When sodium titanium oxide (Na₄TiO₄) [P1̄, No. 2] is calculated with r2SCAN meta-GGA, the position of the strongest infrared absorption band is 708 cm^-1, the infrared intensity I_IR of the strongest IR-active phonon is 844 km/mol, the total IR intensity is 3743 km/mol and the frequency of the highest polar LO mode is 811 cm^-1.